{"compound": "orthorhombic Mg₈Pd₂Au", "space_group": "Immm, no. 71", "method": "r2SCAN meta-GGA", "interband ε2 at 0.5 eV": 113, "interband ε2 at 0.75 eV": 80, "interband ε2 at 1 eV": 38, "interband ε2 at 1.25 eV": 22, "interband ε2 at 1.5 eV": 13, "interband ε2 at 2 eV": 8.7}
{"compound": "monoclinic Ga₈BiSe₇", "space_group": "C2/m, no. 12", "system": "dopants close together", "method": "r²SCAN+D3(BJ)", "minimum distance between the two bismuth atoms [angstrom]": 3.084}